Formula & Symmetry & System & Theory & Self-trapping energy [eV] & Level position below the CBM [eV] & Lattice distortion energy [eV] \\
\hline
Ca$_2$B$_6$O$_{11}$ & P2$_1$/c, no. 14 & small electron polaron & r²SCAN & 1.54 & 4.08 & 2.54 \\